Calculations on La on Ca's site next to O on F's site in CaF2 [Fm-3m] with HSE06 yield an E_bind (energy cost of separating the pair) for La(Ca)^+ + O(F)^0 ⇌ (La(Ca)–O(F))^+ of 0.04 eV and an E_bind (energy cost of separating the pair) for La(Ca)^+ + O(F)^- ⇌ (La(Ca)–O(F))^0 of 1.22 eV.
With r2SCAN, we obtain for EuZnIO6 [P312] an electron effective mass in the ab plane of 8.8 mₑ and an effective mass of electrons along the crystallographic c axis of 6.2 mₑ.
Calculations on Ge substituting for Te (6-fold site) in Te4O9 [R-3] (1 in 8) with r2SCAN+rVV10 yield a calculated max. energy gap near EF of 2.511 eV and a calculated gap between the highest occupied and lowest unoccupied levels of 0.000 eV.
Calculations on In3PdBa3 [C2/m] with r2SCAN yield an atomic volume of 35.4 Å³/atom.